formula & space group & theory & calculated E$_g$^dir [eV] \\
\hline
TaMn$_2$Se$_4$ & #2 & HSE06 & 0.66 \\